At the N12 level, the Hf-Ni-Cu-Al compound HfNiCuAl in No. 44 shows a cell volume of 111.2 Å³, a number of atoms in the cell of 8 and a volume per atom of 13.90 Å³. According to revTPSS, SrGeN₂ in No. 129 has a unit cell volume (Z = 2) of 112.0 Å³ and a volume per atom of 14.00 Å³. According to r²SCAN, cubic perovskite MoPbO₃ has a unit cell volume (5 atoms) of 64.50 Å³. At the r2SCAN+rVV10 level, Sr4Cu3Si in P-6m2 shows a unit cell volume (8 atoms) of 247.0 Å³. According to r²SCAN, La2Rh4PdSb3 in P-4m2 has a unit cell volume of 209.6 Å³ and a number of atoms in the cell of 10. According to GGA-PBEsol, delafossite AgInO₂ has a volume of the conventional unit cell (hexagonal axes) of 175.9 Å³, a number of atoms in the cell of 12 and a volume per atom of 14.66 Å³. At the GGA-PBEsol level, vanadium cobalt selenide (VCo₃Se₄) in No. 215 shows a unit cell volume (Z = 1) of 143.2 Å³. According to r2SCAN+D3(BJ), LiO₂Cl in No. 63 has a unit-cell volume of 213.4 Å³, a number of atoms in the cell of 16 and a volume per atom of 13.34 Å³. According to BEEF-vdW, platinum niobium telluride (PtNb₂Te₆) in No. 12 has a volume of the conventional unit cell (Z = 2) of 519.1 Å³. At the r²SCAN level, lithium cadmium scandium fluoride (LiCdScF₆) in No. 163 shows a conventional cell volume of 226.3 Å³ and a number of formula units Z of 2. At the r²SCAN level, α-V₃S shows a conventional cell volume (32 atoms) of 399.7 Å³. According to PET-MAD-S 1.6 (machine-learned potential), Al4PN3 in P-43m has a cell volume V of 100.8 Å³ and a number of formula units Z of 1. According to HSE06, tantalum hafnium oxide (Ta₃HfO₈) in No. 139 (remark: doubtful: the cell's symmetry or starting geometry may have kept it from a lower structure) has a volume of the unit cell of 247.4 Å³ and a number of formula units Z of 2. According to HSEsol, Ba₃SiTeS₄ in No. 62 has a unit cell volume of 1055 Å³ and a number of formula units Z of 4. At the r²SCAN level, calcium vanadium oxide (Ca₅V₃O₁₃) in No. 176 shows a unit cell volume of 580.4 Å³ and a number of formula units Z of 2. At the r2SCAN-L level, tantalum zirconium nitride (Ta₃ZrN₄) in No. 187 shows a volume of the unit cell (8 atoms) of 89.75 Å³ and a volume per atom of 11.22 Å³. According to r²SCAN, L12 ZnPt₃ in No. 221 has a unit-cell volume of 59.44 Å³, a number of formula units Z of 1 and a volume per atom of 14.86 Å³. According to r²SCAN, lanthanum palladium germanide (LaPdGe₂) in No. 63 has a unit cell volume of 338.9 Å³ and a number of atoms in the cell of 16. According to LDA, Ba₃SiSe₄O in No. 160 has a cell volume V (hexagonal axes) of 776.5 Å³ and a number of atoms in the cell of 27. At the PET-OMAD-S (machine-learned potential) level, TiRhPt in Imm2 shows a cell volume (6 atoms) of 87.07 Å³. According to r2SCAN+U, francium nickel cobalt fluoride (FrNiCoF₆) in No. 74 has a unit cell volume of 551.5 Å³ and a number of formula units Z of 4. According to HSE06+D3(BJ), C₁₂H₁₆Cl₂AuN₄O₈ in No. 2 has a cell volume (43 atoms) of 430.3 Å³. According to PET-OMat-S (machine-learned potential), gallium oxide (Ga₂O₃) in No. 61 has a cell volume V (Z = 8) of 399.1 Å³. According to PET-OMat-S (machine-learned potential), the Lu-Cu-Al compound LuCu₂Al₃ in No. 191 has a conventional cell volume (Z = 1) of 98.13 Å³.